First-principles data

Ag₄ZrMg₃ in P4/mmm | DFT (r2SCAN) | imaginary dielectric function ε2 (interband only) at 0.5 eV: 101 | imaginary dielectric function ε2 (interband only) at 0.75 eV: 47 | imaginary dielectric function ε2 (interband only) at 1 eV: 24 | imaginary dielectric function ε2 (interband only) at 1.25 eV: 13 | imaginary dielectric function ε2 (interband only) at 1.5 eV: 8.6 | imaginary dielectric function ε2 (interband only) at 2 eV: 11